Calculated properties

| Crystal | Symmetry | Theory | Shortest distance from Pb to another atom [Å] |
|---|---|---|---|
| PbSnO<sub>3</sub> | C2/m, monoclinic | r2SCAN+rVV10 | 2.256 |